Within vdW-DF3-opt2, beta-SnSe (Cmcm) is found to have a net magnetic moment of 0.00 μB/formula unit.
Gd₂Ir₆C (Fm3̄m, No. 225) was studied in r2SCAN (remark: the magnetic order is undecided), where its magnetic moment equals 0.00 μB per formula unit.
Within r2SCAN, Cd2SiAs4 (Pnma) is found to have a total magnetic moment of 0.00 μB per formula unit.
Within r2SCAN, Ce₂Pd₃Ge₅ (Ibam, No. 72) is found to have a magnetic moment per formula unit of 0.00 μB.
Within PBEsol, Cs₄CrPtF₁₂ (R3̄m, No. 166) (remark: another spin order may be lower) is found to have a net moment of 2.00 μB/formula unit.
Within r2SCAN, MgFe₂ (P6₃/mmc, No. 194) is found to have a net moment of 4.96 μB/formula unit.
Within r2SCAN+rVV10, AgCuHgSnS4 (I-4) is found to have a total spin moment of 0.00 μB/formula unit.
CsHgF2 (P4/mmm) was studied in r2SCAN, where its magnetic moment equals 0.00 μB per formula unit.
Zr₄₈TiSi₁₅ (P1, No. 1) was studied in r2SCAN, where its total magnetic moment per formula unit equals 0.00 μB.
CsAlI4 (I41/amd) was studied in r2SCAN+rVV10, where its net magnetic moment equals 0.00 μB per formula unit.
KIrF₆ (R3̄m, No. 166) was studied in PBEsol (remark: another spin order may be lower), where its magnetic moment equals 2.0 μB per formula unit.
Ag₃Au₂Zn₂ (R3̄m, No. 166) was studied in r2SCAN, where its magnetic moment equals 0.00 μB per formula unit.